{"compound": "CsRb2Hf3Ge3TaO16", "space_group": "Cmc21", "method": "r²SCANh", "static dielectric constant κ": 14.1}
{"compound": "rhombohedral TlCdN₃O₆", "space_group": "R3", "method": "r2SCAN meta-GGA", "average vibrational frequency of the thallium atoms [1/cm]": 37, "average vibrational frequency of the cadmium atoms [1/cm]": 114, "average vibrational frequency of the nitrogen atoms [1/cm]": 709, "average vibrational frequency of the oxygen atoms [1/cm]": 422}
{"compound": "Ti₃AlN (100) on top of TiW (100) [bcc (100)]", "method": "r²SCAN+rVV10", "work of separation [J/m²]": 3.24, "shortest interatomic distance across the interface [Å]": 2.50, "ΔΦ (Ti₃AlN relative to TiW) [eV]": 0.47}
{"compound": "monoclinic Ca₃Na₂Si₃O₁₀", "space_group": "C2/c", "system": "(101̄) facet", "method": "r2SCAN meta-GGA", "surface energy per unit area [J/m²]": 0.87}
{"compound": "orthorhombic gallium bismide", "space_group": "Cmcm", "method": "r²SCAN+rVV10", "width of the hyperbolic region [eV]": 0.00, "average interband ε₂ between 800 and 2500 nm": 45}
{"compound": "monoclinic Sc₂O₇Te₂", "space_group": "C2/c", "method": "r²SCAN shifted to the HSE06 gap", "index of refraction at 589 nm approximately perpendicular to the bc-plane": 2.01, "real part of the refractive index for E ∥ b at 589 nm": 2.04, "principal refractive index at 589 nm (axis inclined 5° to c)": 2.06}
{"compound": "monoclinic copper dibromide", "space_group": "C2/m", "method": "r²SCAN+rVV10", "bulk modulus [GPa]": 20}
{"compound": "ZnAu2O4", "space_group": "I41/amd", "method": "r2SCAN meta-GGA", "Pugh's ductility index (B/G)": 3.00, "longitudinal sound velocity vL [km/s]": 3.77, "vt [km/s]": 1.81, "mean sound speed [km/s]": 2.04, "Debye characteristic temperature [K]": 251, "glass limit of κ_lat [W/m·K]": 0.70}